Simulation summary

* orthorhombic AgAuSn8 (C222), +2% (100) biaxial strain: r2SCAN mean in-plane stress (negative in compression) 1.681 GPa